- Li2CdSnS4 in Pmn21: r2SCAN+rVV10 lattice contribution to the thermal conductivity at 300 K, maximized over direction (Boltzmann equation, r2SCAN functional) 7.47 W m⁻¹ K⁻¹
- Cu2CdSiSe2S2 in C2: r²SCAN lattice contribution to the thermal conductivity at 300 K, maximized over direction (Boltzmann equation, r2SCAN functional) 3.53 W m⁻¹ K⁻¹
- Ga5GeAs3Te in P1: r2SCAN+rVV10 lattice contribution to the thermal conductivity at 300 K, maximized over direction (Boltzmann equation, r2SCAN functional) 16.49 W m⁻¹ K⁻¹
- AlRhO3 in C2/m: r²SCAN lattice contribution to the thermal conductivity at 300 K, maximized over direction (Boltzmann equation, r2SCAN functional) 92.48 W m⁻¹ K⁻¹, ratio of lattice thermal conductivity to coefficient of linear thermal expansion at 300 K (r2SCAN) 17.79 MW/m